Computed values

Measurements on NbC (NaCl type, Fm-3m) at ambient pressure find a Debye temperature of 740 K (from elastic constants). Measurements on NbC (cubic, Fm-3m) at ambient pressure find a Poisson's ratio of 0.22 (293 K). Measurements on NbC (rock salt, Fm-3m) at ambient pressure find a C44 of 150 GPa (single crystal). GGA-PBEsol gives rock salt niobium monocarbide in Fm-3m (at 5 GPa) an elastic modulus C44 of 173.8 GPa, a VRH Poisson's ratio of 0.234, a longitudinal sound speed in the polycrystalline material of 8.912 km s⁻¹, a transverse acoustic velocity v_T in polycrystalline form of 5.253 km s⁻¹ and a Debye temperature from elastic constants of 783.1 K.
PET-OMAD-S (machine-learned potential) gives YGa2 in P6/mmm (+1.2% biaxial strain parallel to (0001)) a lowest ω_opt(Γ) (< 0 if imaginary) of -30.34 cm-1.